DFT results

orthorhombic Ba2BiAs in Cmcm, orthorhombic was studied in r2SCAN+rVV10, where its colour CIELAB (L*) equals 66, its colour CIELAB (a*) equals 0.00, its colour CIELAB (b*) equals -5 and its colour CIELAB (C*) equals 5.

Within EAM (force field), monoclinic TiTa4Mo in C2/m, monoclinic (uniaxial strain ∥ [100]: +1.5%) (remark: without LO-TO splitting) is found to have a highest zone-center phonon of 239 cm-1.

Within r2SCAN, monoclinic La6NiIr3 in P21/m, monoclinic is found to have an electrons per atom (filled shells, Ni 3d) of 8.9 and a band centre from the Fermi level (filled shells, Ni 3d) of -1.55 eV.

Within r2SCAN, Hf3Pd2Pt in P21/m is found to have a resistivity times mean free path along worst axis of 23.5 ×10⁻¹⁶ Ω m².